r2SCAN run on ordered YNbGe0.5Si0.5 [P4mm, tetragonal] finished: elastic shear modulus = 55.5 GPa, elastic modulus = 142 GPa, Poisson's coefficient ν = 0.28, D_calc = 6.11 g/cm^3, bulk modulus = 106 GPa, universal elastic anisotropy (AU) = 2.5
r2SCAN+U run on Mg1 O3 V1 [P-1, triclinic] finished: elastic shear modulus = 90 GPa
r2SCAN run on Ni1 Ru1 Sc2 [P4/mmm, tetragonal] finished: elastic shear modulus = 64.7 GPa, elastic modulus = 167 GPa, Poisson's coefficient ν = 0.29, D_calc = 6.50 g/cm^3, bulk modulus = 133 GPa, universal elastic anisotropy (AU) = 0.26
r2SCAN+rVV10 run on La8Si3Te4S [R-3m] finished: elastic shear modulus = 35.1 GPa, elastic modulus = 88.5 GPa, Poisson's coefficient ν = 0.26, D_calc = 5.71 g/cm^3, bulk modulus = 61.2 GPa, universal elastic anisotropy (AU) = 1.5
r2SCAN+rVV10 run on C12H8CuN4O2 [P21, monoclinic] finished: elastic shear modulus = 7.7 GPa, elastic modulus = 20.2 GPa, Poisson's coefficient ν = 0.32, D_calc = 1.77 g/cm^3, bulk modulus = 13.7 GPa, universal elastic anisotropy (AU) = 4.5
r2SCAN+rVV10 run on I3 Nd1 Sc1 [C2/m, monoclinic] finished: elastic shear modulus = 8 GPa, elastic modulus = 21 GPa
r2SCAN run on Ca1 La1 Pt2 [Amm2, orthorhombic] finished: elastic shear modulus = 29.4 GPa, elastic modulus = 78.5 GPa, Poisson's coefficient ν = 0.34, D_calc = 9.83 g/cm^3, bulk modulus = 79.5 GPa, universal elastic anisotropy (AU) = 0.47
r2SCAN run on Ba1 Ni2 Si2 [Cmcm, orthorhombic] finished: elastic shear modulus = 40.1 GPa, elastic modulus = 101 GPa, Poisson's coefficient ν = 0.26, D_calc = 5.23 g/cm^3, bulk modulus = 65.8 GPa, universal elastic anisotropy (AU) = 2.5
r2SCAN run on Al1 O3 Rh1 [R-3, rhombohedral] finished: elastic shear modulus = 122 GPa, elastic modulus = 315 GPa
r2SCAN run on Al1 Bi1 O8 V2 [P-3m1, trigonal] finished: elastic shear modulus = 39.6 GPa, elastic modulus = 107 GPa, Poisson's coefficient ν = 0.35, D_calc = 4.85 g/cm^3, bulk modulus = 118 GPa, universal elastic anisotropy (AU) = 0.54
r2SCAN run on Ag3Zn2Ga6 [R-3m] finished: elastic shear modulus = 15.8 GPa, elastic modulus = 44.5 GPa, Poisson's coefficient ν = 0.40, D_calc = 7.84 g/cm^3, bulk modulus = 74.9 GPa, universal elastic anisotropy (AU) = 7.8
r2SCAN run on Ni3Pt [Pnma] finished: elastic shear modulus = 89.2 GPa, elastic modulus = 235 GPa, Poisson's coefficient ν = 0.31, D_calc = 12.8 g/cm^3, bulk modulus = 210 GPa, universal elastic anisotropy (AU) = 0.14
r2SCAN run on Co1 Pt3 Sc2 Si4 [P-4m2, tetragonal] finished: elastic shear modulus = 61.3 GPa, elastic modulus = 163 GPa, Poisson's coefficient ν = 0.33, D_calc = 9.03 g/cm^3, bulk modulus = 156 GPa, universal elastic anisotropy (AU) = 0.32
r2SCAN run on Ga2 Rh1 Zr6 [P-62m, hexagonal] finished: elastic shear modulus = 54.4 GPa, elastic modulus = 141 GPa, Poisson's coefficient ν = 0.29, D_calc = 7.16 g/cm^3, bulk modulus = 114 GPa, universal elastic anisotropy (AU) = 0.01
r2SCAN run on Ni8 Ta1 [I4/mmm, tetragonal] finished: elastic shear modulus = 95.6 GPa, elastic modulus = 252 GPa, Poisson's coefficient ν = 0.32, D_calc = 10.8 g/cm^3, bulk modulus = 228 GPa, universal elastic anisotropy (AU) = 0.95
r2SCAN run on Ba5 Hf4 K1 O18 Ru1 Tc1 [P2/m, monoclinic] finished: elastic shear modulus = 108 GPa, elastic modulus = 268 GPa